At the r²SCAN level, SrPdGe (P-6m2) shows a volume of the conventional unit cell (Z = 1) of 72.66 Å³.

At the GFN1-xTB (tight binding) level, trigonal In6NP2As3 (P3m1) shows a conventional cell volume of 305.0 Å³ and a number of atoms in the cell of 12.

At the r²SCAN level, Ag5Ga (C2/m) shows a cell volume V (Z = 2) of 204.5 Å³ and a volume per atom of 17.04 Å³.

At the r2SCAN+rVV10 level, NaSc2B3 (P-3m1) shows a unit cell volume of 173.0 Å³, a number of atoms in the cell of 12 and a volume per atom of 14.42 Å³.

According to PET-OMat-S (machine-learned potential), tetragonal PdMnYSi2 (I-4m2) has a cell volume V (Z = 2) of 167.5 Å³.

At the PET-MAD-S 1.6 (machine-learned potential) level, orthorhombic titanium trialuminide (TiAl3) (Fmmm) shows a cell volume V (16 atoms) of 250.3 Å³.

According to PBE, rutile germanium oxide has a cell volume of 57.75 Å³ and a number of formula units Z of 2.

According to PBEsol, rock salt lithium chloride has a cell volume (Z = 4) of 130.4 Å³ and a volume per atom of 16.30 Å³.

According to r2SCAN+rVV10, Cs2NaLuCl6 (R-3m) has a volume of the conventional unit cell (hexagonal axes) of 1792 Å³ and a number of atoms in the cell of 60.

At the r2SCAN+D3(BJ) level, WMoO4 (Cm) shows a unit cell volume of 135.7 Å³, a number of atoms in the cell of 12 and a volume per atom of 11.31 Å³.

At the r2SCAN+rVV10 level, Tl2FeAlO4 (I-4) shows a volume of the unit cell (Z = 2) of 249.9 Å³.

At the r2SCAN+D4 level, BiScHfGeSe6 (Pmn21) shows a unit-cell volume of 530.6 Å³ and a number of formula units Z of 2.

At the PBEsol level, tetragonal Zn2BePd3 (P4/mmm) shows a unit cell volume of 76.80 Å³ and a number of formula units Z of 1.

At the r2SCAN+rVV10 level, monoclinic MgRbSiTe3 (C2/m) shows a unit cell volume of 821.5 Å³, a number of formula units Z of 4 and a volume per atom of 34.23 Å³.

According to LDA, monoclinic Sn3GaMg4Sr4 (Pm) has a unit cell volume of 327.6 Å³ and a number of atoms in the cell of 12.

At the r2SCAN+U level, monoclinic Ti3Mn5Ge2O20 (P2/m) shows a unit cell volume (30 atoms) of 289.2 Å³.

At the PET-OMAD-S (machine-learned potential) level, trigonal MgPb2S2Se (P3m1) shows a unit cell volume (Z = 1) of 143.0 Å³ and a volume per atom of 23.83 Å³.

According to r²SCAN, trigonal Re3WC2 (P3m1) has a unit cell volume of 70.44 Å³, a number of formula units Z of 1 and a volume per atom of 11.74 Å³.

According to r²SCAN, orthorhombic CrSr2O4 (Fmmm) (remark: not the ground state) has a cell volume V of 364.5 Å³, a number of atoms in the cell of 28 and a volume per atom of 13.02 Å³.

At the PET-OMAD-S (machine-learned potential) level, tetragonal CdPbS2 (P4/mmm) shows a volume of the conventional unit cell of 91.22 Å³ and a number of atoms in the cell of 4.

At the rev-vdW-DF2 level, 1T-PtSe2 (P-3m1) shows a cell volume (3 atoms) of 61.72 Å³ and a volume per atom of 20.57 Å³.

According to PBEsol, cubic AlZr3 (Pm-3n) has a volume of the conventional unit cell (Z = 2) of 164.4 Å³.

At the LDA level, tetragonal Al5IrTi (P4/mmm) shows a unit cell volume of 109.8 Å³ and a number of formula units Z of 1.

At the r²SCAN level, trigonal Na2TeF6 (P312) shows a volume of the unit cell of 133.0 Å³, a number of formula units Z of 1 and a volume per atom of 14.77 Å³.

At the r²SCAN level, orthorhombic MnTlO3 (Pnma) shows a volume of the unit cell (Z = 4) of 225.4 Å³.

According to PET-MAD-S 1.6+D3(BJ) (machine-learned potential), CaPb3I8 (P-3m1) has a volume of the conventional unit cell (12 atoms) of 503.3 Å³.

According to r²SCAN, orthorhombic NiHo2BaO5 (Immm) has a unit cell volume of 241.9 Å³, a number of formula units Z of 2 and a volume per atom of 13.44 Å³.

According to r2SCAN+U, monoclinic Mn2CoF6 (P2/m) has a cell volume V of 225.9 Å³ and a number of formula units Z of 2.

According to r²SCAN, hexagonal dipotassium diselenide (KSe) (P-62m) has a volume of the conventional unit cell of 417.4 Å³ and a number of atoms in the cell of 12.

According to r²SCAN, Sc2VO4(PO4) (I-4m2) has a unit cell volume of 266.9 Å³ and a number of formula units Z of 2.

According to r²SCAN, tetragonal Al3Ga2Li (P4/mmm) has a volume of the conventional unit cell (6 atoms) of 96.30 Å³ and a volume per atom of 16.05 Å³.

At the PET-MAD-S 1.6 (machine-learned potential) level, monoclinic MoZrO5 (Pm) shows a cell volume V of 95.24 Å³ and a number of atoms in the cell of 7.